{"formula": "BY7", "sg": "Pmmn", "xc": "DFT (r2SCAN)", "remark": "the magnetic order is undecided", "total magnetic moment [μB per formula unit]": 3.98}
{"formula": "Mn5O15Pb2Sr3", "sg": "P4/mmm", "xc": "r2SCAN+U", "total magnetic moment [μB per formula unit]": 0.00}
{"formula": "trirutile-type F6FeLiMg", "sg": "P4_2nm", "xc": "r2SCAN+U", "remark": "the magnetic order is undecided", "total magnetic moment [μB per formula unit]": 5.00}
{"formula": "CuGd2RbSe4", "sg": "Cmcm", "xc": "r2SCAN+rVV10", "total magnetic moment [μB per formula unit]": 0.00}
{"formula": "SrSnGeO5", "sg": "C2/c", "xc": "DFT (r2SCAN)", "total magnetic moment [μB per formula unit]": 0.00}
{"formula": "BClSe", "sg": "Amm2", "xc": "r2SCAN+rVV10", "total magnetic moment [μB per formula unit]": 0.00}
{"formula": "AlF6LiMg", "sg": "P321", "xc": "r2SCAN+rVV10", "total magnetic moment [μB per formula unit]": 0.00}
{"formula": "AsO4V", "sg": "I4_1md", "xc": "hybrid DFT (HSE06)", "total magnetic moment [μB per formula unit]": 0.00}
{"formula": "FeNi2V", "sg": "P4/mmm", "xc": "DFT (LDA)", "remark": "doubtful", "total magnetic moment [μB per formula unit]": 0.85}
{"formula": "MnGaGe", "sg": "P4/nmm", "xc": "optB88-vdW", "remark": "other calculations of this phase find no net moment", "total magnetic moment [μB per formula unit]": 1.80}
{"formula": "NaAm3Ti2Sb2O14", "sg": "C2/m", "xc": "DFT (r2SCAN)", "total magnetic moment [μB per formula unit]": 18.00}
{"formula": "ErCr4Al8", "sg": "I4/mmm", "xc": "DFT (r2SCAN)", "remark": "4f moments left out", "total magnetic moment [μB per formula unit]": 0.00}
{"formula": "CsP3Ru4", "sg": "P4/mmm", "xc": "r2SCAN+rVV10", "total magnetic moment [μB per formula unit]": 0.00}
{"formula": "Pd2Rh2V", "sg": "Cmmm", "xc": "DFT (r2SCAN)", "total magnetic moment [μB per formula unit]": 0.00}
{"formula": "Ir2LaO14Y5", "sg": "C2/m", "xc": "r2SCAN+rVV10", "remark": "another spin order may be lower", "total magnetic moment [μB per formula unit]": 4.00}
{"formula": "orthorhombic BeN2Si", "xc": "hybrid DFT (HSE06)", "total magnetic moment [μB per formula unit]": 0.00}
{"formula": "AgAlPd2", "sg": "P4/mmm", "xc": "DFT (r2SCAN)", "total magnetic moment [μB per formula unit]": 0.00}
{"formula": "Nb5Sb4", "sg": "I4/m", "xc": "r2SCAN+rVV10", "total magnetic moment [μB per formula unit]": 0.00}
{"formula": "Mn4MoTa", "sg": "F-43m", "xc": "DFT (r2SCAN)", "total magnetic moment [μB per formula unit]": 0.00}
{"formula": "BMn2Ta4", "sg": "Fd-3m", "xc": "DFT (PBE)", "remark": "another spin order may be lower", "total magnetic moment [μB per formula unit]": 0.76}
{"formula": "Cd2Co5Fe", "sg": "I4/mmm", "xc": "BEEF-vdW", "remark": "another spin order may be lower", "total magnetic moment [μB per formula unit]": 10.34}
{"formula": "Bi3Cl10O10Y7", "sg": "Pm", "xc": "DFT (r2SCAN)", "total magnetic moment [μB per formula unit]": 0.00}
{"formula": "CoF6Pt", "sg": "R-3", "xc": "DFT (PBE)", "total magnetic moment [μB per formula unit]": 3.00}
{"formula": "elpasolite Br6Cs2LaLi", "sg": "Fm-3m", "xc": "r2SCAN+rVV10", "total magnetic moment [μB per formula unit]": 0.00}